{"compound": "orthorhombic TaPt3", "space_group": "Pmmn", "method": "PBEsol + spin-orbit coupling", "phonon energy at 50% accumulation of the 77 K electrical resistivity [meV]": 13}
{"compound": "NiGaSn", "space_group": "F-43m", "method": "PBEsol + spin-orbit coupling", "phonon energy at 50% accumulation of the 77 K electrical resistivity [meV]": 14}
{"compound": "orthorhombic Y2Ni2In", "space_group": "Cmmm", "method": "r2SCAN meta-GGA", "phonon energy at 50% accumulation of the 77 K electrical resistivity [meV]": 13}
{"compound": "Zr5Ni4Al", "space_group": "P4/m", "method": "r2SCAN meta-GGA", "phonon energy at 50% accumulation of the 77 K electrical resistivity [meV]": 12}
{"compound": "orthorhombic Sr3In11", "space_group": "Immm", "method": "r2SCAN meta-GGA", "phonon energy at 50% accumulation of the 77 K electrical resistivity [meV]": 6.2}
{"compound": "YZnSn", "space_group": "P63/mmc", "method": "r2SCAN meta-GGA", "phonon energy at 50% accumulation of the 77 K electrical resistivity [meV]": 14}